Q: What does r2SCAN-L give for SnPdMg5 (P4/mmm, tetragonal)?
A: The unit cell volume is 146.2 Å³ and the number of atoms in the cell is 7.

Q: What does r2SCAN+rVV10 give for BiSc2Te (Pbcm, orthorhombic)?
A: The unit cell volume (Z = 4) is 422.4 Å³ and the volume per atom is 26.40 Å³.

Task: estimate the MACE-MPA-0 (machine-learned potential) result for PtRh6Mg (C2/m, monoclinic).
Answer: unit cell volume (16 atoms) 231.1 Å³

Task: estimate the r2SCAN result for Pd2La (P6/mmm, hexagonal).
Answer: unit cell volume 67.71 Å³, number of atoms in the cell 3 and volume per atom 22.57 Å³

Q: What does SevenNet-l3i5 (machine-learned potential) give for CrMo2C2 (R-3m)?
A: The unit cell volume (hexagonal axes, Z = 3) is 167.4 Å³.

Task: estimate the r2SCAN+rVV10 result for Fe2BeSi (P4/mmm, tetragonal).
Answer: unit cell volume (4 atoms) 37.99 Å³ and volume per atom 9.499 Å³

Task: estimate the r2SCAN result for PbW3 (P4/mmm, tetragonal).
Answer: unit cell volume (Z = 3) 235.4 Å³

Task: estimate the r2SCAN result for Ga2InScO6 (Imm2, orthorhombic).
Answer: unit cell volume (40 atoms) 450.8 Å³

Task: estimate the PET-OMAD-S (machine-learned potential) result for Si4GeC3 (P-43m, cubic).
Answer: unit cell volume (8 atoms) 101.2 Å³

Task: estimate the HSE06 result for AlIn3N2As2 (P3m1, trigonal).
Answer: unit cell volume (8 atoms) 158.8 Å³

Task: estimate the r2SCAN+D3(BJ)-ATM result for Ti2Ga2O7 (P2_1/c, monoclinic).
Answer: unit cell volume (22 atoms) 272.4 Å³ and volume per atom 12.38 Å³

Task: estimate the r2SCAN result for La3CuO5 (Pnma).
Answer: unit cell volume (Z = 4) 630.0 Å³

Task: estimate the r2SCAN result for MnRhGe (Pnma).
Answer: unit cell volume (Z = 4) 178.7 Å³

Task: estimate the WC result for CaCs2I2Cl2 (I4/mmm, tetragonal).
Answer: unit cell volume (14 atoms) 622.7 Å³ and volume per atom 44.48 Å³

Task: estimate the TM result for tetragonal SrSi2.
Answer: unit cell volume (12 atoms) 263.6 Å³ and volume per atom 21.97 Å³

Q: What does r2SCAN give for WRb2Br6 (Fm-3m, cubic)?
A: The unit cell volume is 1158 Å³ and the number of atoms in the cell is 36.

Q: What does SevenNet-0 (machine-learned potential) give for BiIn2Ag3O6 (C2/m, monoclinic)?
A: The unit cell volume is 394.4 Å³ and the number of formula units Z is 2.

Task: estimate the r2SCAN+rVV10 result for ilmenite TiNiO3.
Answer: unit cell volume (hexagonal axes) 297.6 Å³ and number of atoms in the cell 30

Q: What does r2SCAN+U give for Ni2CdTeO6 (R3, rhombohedral)?
A: The unit cell volume (hexagonal axes) is 339.3 Å³, the number of formula units Z is 3 and the volume per atom is 11.31 Å³.

Task: estimate the rigid-ion Morse (force field) result for SnGeSi2O8 (Cmm2, orthorhombic).
Answer: unit cell volume (24 atoms) 227.3 Å³

Task: estimate the rev-vdW-DF2 result for PbSi2C2Sn (P3m1, trigonal).
Answer: unit cell volume 101.3 Å³ and number of atoms in the cell 6

Task: estimate the PET-OMAD-S (machine-learned potential) result for HfAl2CaO6 (Imm2, orthorhombic).
Answer: unit cell volume 197.9 Å³ and number of formula units Z 2

Task: estimate the vdW-DF-cx result for CuAl2-type Mn2B.
Answer: unit cell volume (Z = 4) 103.3 Å³

Q: What does r2SCAN give for GaHfRu2 (P4/mmm, tetragonal)?
A: The unit cell volume (4 atoms) is 60.36 Å³.

Q: What does SevenNet-0 (machine-learned potential) give for InCaAsSe (R3m, rhombohedral)?
A: The unit cell volume (hexagonal axes, Z = 3) is 395.0 Å³.

Task: estimate the PBEsol result for CdZnO2 (Cm).
Answer: unit cell volume (16 atoms) 221.2 Å³ and volume per atom 13.82 Å³

Task: estimate the r2SCAN+D3 result for antifluorite Be2B (Fm-3m, cubic).
Answer: unit cell volume (12 atoms) 93.72 Å³ and volume per atom 7.810 Å³

Task: estimate the r2SCAN+rVV10 result for Bi4TlS7 (P-3m1, trigonal).
Answer: unit cell volume 309.1 Å³, number of formula units Z 1 and volume per atom 25.76 Å³

Q: What does PBE+D3 give for SnSi4C5 (I-4, tetragonal)?
A: The unit cell volume is 228.0 Å³ and the number of formula units Z is 2.

Q: What does PBEsol give for AuAg5Pt6 (I4/mmm, tetragonal)?
A: The unit cell volume (Z = 2) is 378.0 Å³ and the volume per atom is 15.75 Å³.

Q: What does r2SCAN give for Zn4Ir5Sc (C2/m, monoclinic)?
A: The unit cell volume (20 atoms) is 281.4 Å³.

Q: What does PET-OMAD-S (machine-learned potential) give for TaHfCN (R3m)?
A: The unit cell volume (hexagonal axes) is 134.8 Å³, the number of formula units Z is 3 and the volume per atom is 11.23 Å³.